* Pd<sub>3</sub>S<sub>8</sub> in R-3, no. 148: r2SCAN superconducting gap 0.10 meV, London penetration depth 65 nm, coherence length 700 nm, Sommerfeld coefficient with phonon enhancement 14 mJ/(K² mol of formula units), states of both spins at Fermi level 0.37 per eV per atom, plasma energy 3.6 eV
* Cs<sub>2</sub>MnSe<sub>2</sub> in Ibam, no. 72, at a temperature of 300 K: r2SCAN+rVV10 median free path (heat carriers) 10 nm, median speed (heat carriers) 1.5 km/s, median lifetime (heat carriers) 5.5 ps
* vertical WTe<sub>2</sub>/HfSe<sub>2</sub> heterostructure of monolayers: r2SCAN+rVV10 with HSE06 band edges (remark: unreliable, as it has next to no gap; this method failed a lab check: barrier for holes) hole barrier from the lower sheet into the upper -1.060 eV
* La<sub>5</sub>Ag in P4/mmm, no. 123: MS-B86bl computed band gap 0.00 eV